Computed values

| formula | space group | method | result | measured |
|---|---|---|---|---|
| Al2O3 | C2/c, No. 15 | r2SCAN | K0 216 GPa | Al2O3 (corundum, R-3c): bulk modulus = 253 GPa (isothermal, ruby, powder XRD) |
| HfPd6Pt5 | Immm, No. 71 | r2SCAN | 5d-projected local density of states at the Fermi level per eV per hafnium atom 0.21; 4d-projected local density of states at the Fermi level per eV per palladium atom 0.94; 5d-projected local density of states at the Fermi level per eV per platinum atom 1.27 | - |